amorphous Ca0.6Al0.4 alloy | r2SCAN (remark: a learned potential made the glass) | DOS(E_F) 0.63 per eV per atom | bare Sommerfeld coefficient 1.8 ×10⁻⁴ k_B/K per atom
amorphous W62B38 | r2SCAN (remark: a learned potential made the glass) | DOS(E_F) 0.40 per eV per atom | bare Sommerfeld coefficient 1.14 ×10⁻⁴ k_B/K per atom